Crystal, Symmetry, Theory, Computed direct band gap [eV]
Al3P2As, Imm2, DD-r2SCANH, 2.500